DFT results

| Crystal | Space group | System | observed | Functional | Result |
|---|---|---|---|---|---|
| RbGeCl2F | P21/m, No. 11 | - | - | r²SCAN+rVV10 | ω_max(Γ) without LO-TO splitting 540 cm⁻¹; frequency of the most intense Raman mode in the 120–400 cm⁻¹ range 289 cm⁻¹; Raman efficiency of the most intense line between 120 and 400 cm⁻¹ 101.8 10⁻⁹ per cm and steradian; total Raman scattering efficiency in the 120–400 cm⁻¹ range (excluding LO modes) 213.6 10⁻⁹ per cm and steradian; area of the dominant Raman band in the 120–400 cm⁻¹ window normalised to the whole-spectrum area 27 % |
| alpha-SnO | - | 2D slab, number of layers: 4 | SnO (P4/nmm): surface electron affinity 3.8 eV (printed film about 4 nm thick, UPS) | DFT-LDA | surface electron affinity χ 4.2 eV |
| Rb2NaAu3As2 | P21/m | - | - | hybrid DFT (HSE06) | calculated minimum direct energy gap 1.23 eV |
| K2TlTaTe4 | I-42m, No. 121 | - | - | r²SCAN+rVV10 | calculated E_g 1.5 eV |
| K2WO4 | C2/m | - | density 4.208 g/cm³ (monoclinic) | DFT (r2SCAN) | density 4.23 g/cm3; decomposition energy (negative if stable) -105 meV per atom; energy of cohesion 5.38 eV atom⁻¹ |
| Ge2SiO6 | P2/m | - | - | hybrid DFT (HSE06) | calculated E_g 4.6 eV |
| Na2Bi2S3Te | Cm, No. 8 | (010)-oriented surface, t_film = 8.3 Å | - | PBE0@PBE | E_vac − E_VBM 5.6 eV |
| Ca2GeI6 | R-3, No. 148 | - | - | r²SCAN+rVV10 | net spin moment 0.0 μB per atom |
| KLiBr2 | P4/mmm, No. 123 | - | - | DFT (PBEsol) | calculated E_g 3.9 eV |
| Nb4C3 | Pm-3m, No. 221 | - | - | DFT (r2SCAN) | hyperbolic window width ΔE 0.00 eV; chroma C* 5; CIE 1976 lightness (L*) 74; a* 0.00; yellowness (b*) -5; plasma energy (minimum over polarisation directions) 4.28 eV |
| ZnMn4S5 | Imm2, No. 44 | - | - | DFT (r2SCAN) | highest magnetic moment on any atom 4.14 Bohr magnetons; saturation magnetization 0.00 T; ferromagnetic stabilization energy relative to the lowest competing magnetic order -167.1 meV per magnetic atom |
| Rb2CrBr4 | P4/mmm, No. 123 | - | - | r²SCAN+rVV10 | V/N 37 Å³ per atom |